Computed values

| Crystal | Symmetry | Case | Functional | Remark | Result |
|---|---|---|---|---|---|
| Ba2Sc2Si2O | I4/mmm | - | r2SCAN+rVV10 | - | Sc quadrupolar coupling constant CQ (absolute value) 7.03 MHz; Sc NQR frequency ν_NQR (highest line) 1.40 MHz; Vzz(Si) 0.24 ×10²¹ V/m²; EFG asymmetry (Si) 0.00; Vzz(O) -0.61 ×10²¹ V/m²; EFG asymmetry (O) 0.00 |
| Y5Ru2O12 | C2/m | at T = 300 K | DFT-r2SCAN | - | heat-carrier mean free path (median) 72 nm; median speed of heat-carrying phonons 3.5 km/s; median τ of heat-carrying phonons 18 ps |
| AuNCO | Cmcm | on the lattice of AgNCO | r2SCAN+D3(BJ) | - | lowest optical-branch frequency at the BZ center (negative for an imaginary mode) 48.93 cm^-1 |
| Er-124 (Ba2ErCu4O8) | - | - | DFT-r2SCAN | - | ⟨V_Bader⟩(Ba) 22.1 Å^3; ⟨V_Bader⟩(Er) 12.1 Å^3; ⟨V_Bader⟩(Cu) 11.1 Å^3; ⟨V_Bader⟩(O) 12.4 Å^3 |
| Tm2Sn2O7 | Fd-3m | - | Boltzmann equation in the hybrid HSE06 | - | off-diagonal share of the lattice thermal conductivity at 300 K in an HSE06 BTE calculation 25.53 %; lattice thermal conductivity anisotropy ratio κ_max/κ_min at 300 K (BTE, HSE06) 1.00; smallest eigenvalue of κ_lat (HSE06, phonon BTE, T = 300 K) 2.32 W/mK; mean fractional phonon linewidth ⟨Γ/ω⟩ at T = 300 K from HSE06 5.2 %; orientation-averaged phonon thermal conductivity at 300 K calculated with the HSE06 hybrid functional 2.32 W/mK |
| amorphous In91Zn9 oxide | - | - | r2SCAN+rVV10 | a learned potential made the glass | constant-volume specific heat (harmonic approximation, 500 K) 0.419 J g⁻¹ K⁻¹; constant-volume specific heat (harmonic approximation, 600 K) 0.430 J g⁻¹ K⁻¹ |
| Y3Ni2Ga4 | C2/m | - | DFT-r2SCAN | metallic, and in good metals electrons carry most of the heat | B/G ratio 1.82; speed of longitudinal sound waves 4.87 km/s; transverse sound velocity 2.74 km/s; average speed of sound 3.05 km/s; Debye temperature (ΘD) 341 K; κph,min 0.81 W/mK |
| Pt9Cu2Zn | P4/mmm | - | DFT-r2SCAN | - | plasma frequency ωp 5.45 eV; square root of the mean-square Fermi velocity 4.72 ×10⁵ m/s; ρλ 8.72 ×10⁻¹⁶ Ω m²; plasma frequency along the direction where it is lowest 5.19 eV; plasma frequency along the direction where it is highest 5.57 eV; ρ0λ along the best axis 8.30 ×10⁻¹⁶ Ω m² |
| AgCrZrSe4 | Imma | - | DFT-r2SCAN | - | Vzz(Ag) -3.68 ×10²¹ V/m²; EFG asymmetry (Ag) 0.76; Vzz(Cr) -1.00 ×10²¹ V/m²; EFG asymmetry (Cr) 0.55; Cr quadrupolar coupling constant CQ (absolute value) 3.63 MHz; Cr NQR frequency ν_NQR (highest line) 1.90 MHz |
| LiCr2TaO6 | R3 | - | r2SCAN+U | - | conduction-band effective mass 3.20 m_0 |
| CaSn2 | P-3m1 | - | HISS | - | atomic volume 30.5 Å3/atom |
| V3Mn4Ge | Pmmm | - | DFT-r2SCAN | - | avg. Bader charge (V) 0.59 e; avg. Bader charge (Mn) -0.23 e; avg. Bader charge (Ge) -0.84 e |
| La2ZnSi | Imm2 | - | DFT-r2SCAN | - | ⟨V_Bader⟩(La) 24.8 Å^3; ⟨V_Bader⟩(Zn) 22.8 Å^3; ⟨V_Bader⟩(Si) 27.3 Å^3 |
| C4H2O4Pb | P2_1/c | - | r2SCAN with spin–orbit coupling | - | spin-orbit-induced spin splitting in the valence band 0.00 meV; VB spin-splitting coefficient α 0.00 eV Å; conduction-electron spin splitting 0.00 meV; conduction-band spin-splitting coefficient α 0.00 eV Å |
| Ti3W2N6 | Cmmm | - | DFT-r2SCAN | - | theoretical density 8.83 g/cm3; cohesive energy (E_coh) 6.53 eV atom⁻¹; electronic density of states at the Fermi level N(EF) 0.30 per eV per atom |
| MgTa4O11 | C2 | - | DFT-HSE06 | - | calculated smallest direct gap 4.15 eV; calculated fundamental gap including spin–orbit effects 4.13 eV |
| CrFe3 | Immm | - | DFT-r2SCAN | - | ρλ along the worst axis 13.7 ×10⁻¹⁶ Ω m²; spin polarisation of the current -8 % |
| LaYCS | R3m | wavelength: 850, thickness: 600, diameter: 5, bias: 1.2, gap: HSE06, bands: hse06 | HSE06, with r2SCAN's spin-orbit correction | - | calculated energy gap of the photodiode's absorbing layer 0.72 eV |
| LaTi2Al20 | Fd-3m | - | DFT-r2SCAN | metallic, and in good metals electrons carry most of the heat | B/G ratio 1.36; speed of longitudinal sound waves 7.49 km/s; transverse sound velocity 4.57 km/s; average speed of sound 5.04 km/s; Debye temperature (ΘD) 583 K; κph,min 1.4 W/mK |
| Lu2C3N6 | R32 | - | DFT-PBEsol | - | mean clamped-ion dielectric constant 3.957; directionally averaged long-wavelength refractive index 1.989; signed birefringence (nε − nω) 0.652 |
| Ba2Y2O5 | C2/m | Ho-on-Y substitution (Ho_Y), at the allowed chemical potentials that minimize its formation energy | r2SCAN with HSE06 band edges | - | formation energy (EF = Eg/2) 0.13 eV |
| CaBiCuS3 | P2_1/m | - | DFT-r2SCAN | - | hole eff. mass (b direction) 0.49 m_0 |
| V4Ir5Ga | P4/mmm | - | DFT-r2SCAN | metallic, and in good metals electrons carry most of the heat | B/G ratio 2.03; speed of longitudinal sound waves 5.46 km/s; transverse sound velocity 2.98 km/s; average speed of sound 3.32 km/s; Debye temperature (ΘD) 412 K; κph,min 1.1 W/mK |
| LiBaMgGaSiN4 | P4_2 | - | r2SCAN+U ΔSCF, scaled to measurement | - | estimated lowest 4f→5d absorption energy of Ce³⁺ 2.35 eV |